Simulation summary

PBEsol gives HfSiC2 [P3m1] (-0.8% biaxial strain in the (0001) plane) a bulk modulus of 176 GPa.

r2SCAN+rVV10 predicts that silver bismuth selenide [P6_3mc] has a bulk modulus of 65 GPa.

PBEsol predicts that WMoC [I-4m2] has a bulk modulus of 318 GPa.

PBEsol predicts that the Ni-Cu-Sn compound Ni3Cu3Sn2 [P-6m2] has a bulk modulus of 161 GPa.